First-principles data

With r2SCAN, we obtain for Nb₂O₈TiV [Cm, monoclinic] (remark: another spin order may be lower) a total spin moment of 2.15 μB per formula unit.

Calculations on gadolinium sesquioxide [P-4m2, tetragonal] with PBE (remark: another spin order may be lower) yield a magnetic moment of 14.0 μB/formula unit.

Calculations on κ-Fe3AlC [Pm-3m] with AM05 yield a net magnetic moment of 1.60 μB per formula unit.

Calculations on LaLi₂Mg₂Sb₄Sc [P-3m1, trigonal] with r2SCAN yield a magnetic moment of 0.00 μB per formula unit.

With PBEsol, we obtain for ytterbium vanadate [I4₁/amd, tetragonal] (remark: 4f moments left out) a total spin moment per formula unit of 0.00 μB.

Calculations on CoMgO₂ [R-3m, rhombohedral] with LDA+U (remark: other calculations of this phase find no net moment) yield a total spin moment per formula unit of 3.0 μB.

Calculations on FePSe [P2₁/c, monoclinic] with r2SCAN yield a net moment per formula unit of 0.00 μB.

With revPBE0, we obtain for F₅Li₂MoO [Cm, monoclinic] a net magnetic moment of 1.00 μB/formula unit.